DFT results

Crystal	Symmetry	System	Theory	Remark	Result
tetragonal SnO	-	(v_O–v_O) defect complex	HSE06 hybrid DFT	-	metastable E(2+/+) - E_VBM 0.27 eV; metastable E_CBM - E(2+/+) 0.34 eV; metastable E(+/0) - E_VBM 0.24 eV; metastable E_CBM - E(+/0) 0.37 eV
beta-Ga₂O₃	-	(S_O–Fe_Ga) defect complex	r2SCAN meta-GGA	Fe_Ga–S_O(+4) may not be converged	metastable E(4+/3+) - E_VBM 0.35 eV
wurtzite AlN	No. 186	(Zr_Al–C_N) defect complex	r2SCAN meta-GGA	-	metastable E(3+/2+) - E_VBM -0.64 eV
cubic Y2O3	Ia-3	interstitial O	HSE06 hybrid DFT	-	metastable E(0/−) - E_VBM 2.45 eV; metastable E_CBM - E(0/−) 3.21 eV; metastable E(−/2−) - E_VBM 1.65 eV; metastable E_CBM - E(−/2−) 4.01 eV
HfO2	Pca21	Sr on Hf's site next to Sr on Hf's site	HSE06 hybrid DFT	the host may rearrange around Sr_Hf–Sr_Hf(+2)	metastable E(2+/+) - E_VBM 0.67 eV; metastable E_CBM - E(2+/+) 5.42 eV
ZnGaInO₄	No. 10	(v_O–Sn_In) defect complex, chemically ordered alloy	r2SCAN meta-GGA	-	metastable E(3+/2+) - E_VBM 1.33 eV; metastable E(2+/+) - E_VBM 0.98 eV
β-Si3N4	P63/m	Al on Si's site next to interstitial O	r2SCAN meta-GGA	the host may rearrange around Al_Si–O_i(-3)	metastable E(2−/3−) - E_VBM 2.04 eV
4H-SiC	P63mc	Sc on Si's site next to Si on C's site	HSE06 hybrid DFT	-	metastable E(3+/2+) - E_VBM 1.01 eV; metastable E_CBM - E(3+/2+) 2.13 eV; metastable E(2+/+) - E_VBM 0.79 eV; metastable E_CBM - E(2+/+) 2.35 eV
monoclinic ZrO₂	No. 14	(Ti_Zr–Ca_Zr) defect complex	r2SCAN meta-GGA	-	metastable E(−/2−) - E_VBM 0.41 eV